DFT results

Formula & Space group & Case & Theory & Result \\
\hline
Co5CuTi6 & Cmmm & - & PBEsol & density of states within about 0.4 eV of the Fermi level 1.124 states/eV per atom; spin polarisation near the Fermi level 10.43 %; largest spin moment on one atom 0.747 μB \\
WN & P63mc & -0.8% biaxial strain in the (0001) plane & LDA & density of states within about 0.4 eV of the Fermi level 0.395 states/eV per atom \\